Calculated properties

monoclinic iron(II) oxide (C2/m) by r²SCAN+U -> field gradient Vzz (Fe) 13.7 ×10²¹ V/m², field gradient's asymmetry (Fe) 0.10, field gradient Vzz (O) 1.49 ×10²¹ V/m², field gradient's asymmetry (O) 0.18, quadrupole coupling size (O) 0.924 MHz, highest NQR line (O) 0.275 MHz
tetragonal Hf$_2$Cu$_2$Sn (P4/mbm) by r²SCAN -> field gradient Vzz (Hf) -25.0 ×10²¹ V/m², field gradient's asymmetry (Hf) 0.50, quadrupole coupling size (Hf) 2035 MHz, highest NQR line (Hf) 424 MHz, field gradient Vzz (Cu) 5.14 ×10²¹ V/m², field gradient's asymmetry (Cu) 0.86
monoclinic Tl$_2$NpCl$_6$ (P2$_1$/c) by r²SCAN+U -> field gradient Vzz (Tl) -2.18 ×10²¹ V/m², field gradient's asymmetry (Tl) 0.58
orthorhombic Rb$_2$AgSrCl$_5$ (Cmc2$_1$) by r²SCAN+rVV10 -> field gradient Vzz (Ag) 8.80 ×10²¹ V/m², field gradient's asymmetry (Ag) 0.45, field gradient Vzz (Sr) 2.38 ×10²¹ V/m², field gradient's asymmetry (Sr) 0.72, quadrupole coupling size (Sr) 17.6 MHz, highest NQR line (Sr) 2.80 MHz
Sr3EuRhO6 (R-3c) by r²SCAN -> field gradient Vzz (O) 8.55 ×10²¹ V/m², field gradient's asymmetry (O) 0.13, quadrupole coupling size (O) 5.29 MHz, highest NQR line (O) 1.58 MHz
trigonal SrCaZnF$_6$ (P-31c) by r²SCAN -> field gradient Vzz (F) 4.81 ×10²¹ V/m², field gradient's asymmetry (F) 0.49
trigonal Ba$_6$AuP (P-31c) by r²SCAN -> field gradient Vzz (Ba) -14.8 ×10²¹ V/m², quadrupole coupling size (Ba) 84.4 MHz, highest NQR line (Ba) 42.4 MHz, field gradient's asymmetry (P) 0.00
Ca2Cu5Al12 (R-3m) by r²SCAN -> field gradient Vzz (Ca) 0.10 ×10²¹ V/m², field gradient's asymmetry (Ca) 0.00, quadrupole coupling size (Ca) 0.098 MHz, highest NQR line (Ca) 0.021 MHz
monoclinic Ce$_2$FeO$_2$S$_2$ (C2/m) by r²SCAN -> field gradient Vzz (S) 1.40 ×10²¹ V/m², field gradient's asymmetry (S) 0.63, quadrupole coupling size (S) 2.36 MHz, highest NQR line (S) 1.25 MHz
cubic PuOs$_4$P$_{12}$ (Im-3) by r²SCAN -> field gradient Vzz (P) -6.21 ×10²¹ V/m², field gradient's asymmetry (P) 0.49
orthorhombic In$_2$Ga$_4$Sn (Cmmm) by r²SCAN -> field gradient Vzz (In) 2.91 ×10²¹ V/m², field gradient's asymmetry (In) 0.62, quadrupole coupling size (In) 54.3 MHz, highest NQR line (In) 8.77 MHz, field gradient Vzz (Sn) 3.61 ×10²¹ V/m², field gradient's asymmetry (Sn) 0.53
tetragonal ZrNbMo (I4mm) by r²SCAN -> field gradient Vzz (Zr) -5.51 ×10²¹ V/m², field gradient's asymmetry (Zr) 0.00, quadrupole coupling size (Zr) 23.4 MHz, highest NQR line (Zr) 7.03 MHz, field gradient Vzz (Nb) 4.98 ×10²¹ V/m², field gradient's asymmetry (Nb) 0.00
tetragonal Ti$_5$CrRu$_4$ (P4/mmm) by r²SCAN -> field gradient Vzz (Cr) 1.90 ×10²¹ V/m², field gradient's asymmetry (Cr) 0.00, quadrupole coupling size (Cr) 6.91 MHz, highest NQR line (Cr) 3.45 MHz
cubic K$_4$NaZn$_3$F$_{12}$ (Im-3m) by r²SCAN -> field gradient Vzz (K) 0.09 ×10²¹ V/m², field gradient's asymmetry (K) 0.00, quadrupole coupling size (K) 0.134 MHz, highest NQR line (K) 0.067 MHz, field gradient Vzz (Na) 0.00 ×10²¹ V/m², field gradient Vzz (Zn) -2.44 ×10²¹ V/m²
orthorhombic Hf$_2$Sb$_2$S$_7$ (Imm2) by r²SCAN+rVV10 -> field gradient Vzz (Sb) -22.1 ×10²¹ V/m², field gradient's asymmetry (Sb) 0.48, quadrupole coupling size (Sb) 290 MHz, highest NQR line (Sb) 83.4 MHz
orthorhombic MgNi$_2$O$_4$ (Cmcm) by r²SCAN+U -> field gradient Vzz (Mg) 2.05 ×10²¹ V/m², field gradient's asymmetry (Mg) 0.41, quadrupole coupling size (Mg) 9.86 MHz, highest NQR line (Mg) 2.87 MHz, field gradient Vzz (Ni) -1.51 ×10²¹ V/m², field gradient's asymmetry (Ni) 0.20
rhombohedral La$_2$H$_4$Po (R-3m) by r²SCAN -> field gradient Vzz (La) 5.57 ×10²¹ V/m², field gradient's asymmetry (La) 0.00, quadrupole coupling size (La) 27.7 MHz, highest NQR line (La) 5.95 MHz, field gradient Vzz (Po) 12.5 ×10²¹ V/m², field gradient's asymmetry (Po) 0.00
orthorhombic Pd$_2$CuP (Pnma) by r²SCAN -> field gradient Vzz (Cu) 2.08 ×10²¹ V/m², field gradient's asymmetry (Cu) 0.77, quadrupole coupling size (Cu) 11.1 MHz, highest NQR line (Cu) 6.06 MHz, field gradient Vzz (P) 1.34 ×10²¹ V/m², field gradient's asymmetry (P) 0.57
hexagonal Zr$_4$ZnC$_2$S (P-6m2) by r²SCAN -> field gradient Vzz (Zn) -11.2 ×10²¹ V/m², field gradient's asymmetry (Zn) 0.00, quadrupole coupling size (Zn) 33.0 MHz, highest NQR line (Zn) 9.91 MHz, field gradient Vzz (C) 0.26 ×10²¹ V/m², field gradient's asymmetry (C) 0.00
tetragonal GdNi$_2$GeSi (I4mm) by r²SCAN -> field gradient Vzz (Si) 3.32 ×10²¹ V/m², field gradient's asymmetry (Si) 0.00
PaPd6Tl (#123) by r²SCAN -> field gradient Vzz (Tl) 2.26 ×10²¹ V/m², field gradient's asymmetry (Tl) 0.00
Cs3LaI6 (P42/m) by r²SCAN+rVV10 -> field gradient Vzz (La) -2.25 ×10²¹ V/m², field gradient's asymmetry (La) 0.48, quadrupole coupling size (La) 11.2 MHz, highest NQR line (La) 2.34 MHz
orthorhombic La$_5$Ge$_2$Bi$_2$ (Cmce) by r²SCAN+rVV10 -> field gradient Vzz (Ge) 5.47 ×10²¹ V/m², field gradient's asymmetry (Ge) 0.23, quadrupole coupling size (Ge) 25.9 MHz, highest NQR line (Ge) 4.30 MHz, field gradient Vzz (Bi) 14.1 ×10²¹ V/m², field gradient's asymmetry (Bi) 0.98
colusite Cu$_{13}$Ge$_3$MoS$_{16}$ by r²SCAN -> field gradient Vzz (Ge) 0.25 ×10²¹ V/m², field gradient's asymmetry (Ge) 0.00, quadrupole coupling size (Ge) 1.19 MHz, highest NQR line (Ge) 0.199 MHz, field gradient Vzz (Mo) 0.00 ×10²¹ V/m²